DFT results

Compound & Symmetry & Functional & Remark & Result \\
\hline
FeZr$_6$Cl$_{14}$ & Cmce & r2SCAN+rVV10 & - & net magnetic moment μ 0.00 Bohr magnetons per atom \\
TaVF6 & R-3m & r2SCAN+U & has imaginary modes; without LO-TO splitting & highest-frequency Γ mode without LO–TO splitting 662 cm^-1 \\
Sr$_3$MoO$_6$ & R-3 & r2SCAN shifted to the HSE06 gap & - & n(E ⊥ c) at 589 nm 2.10; refractive index along the c axis at 589 nm 2.07 \\
Ag$_3$Sc$_3$ZrSe$_8$ & R-3m & DFT (r2SCAN) & - & valence-band separation E$_{v1}$ − E$_{v2}$ 0.00 eV \\